{"formula": "LuHOSe(010) surface", "sg": "P21/m", "case": "3.9 Å film", "xc": "HSE06", "surface ionisation energy [eV]": 5.53}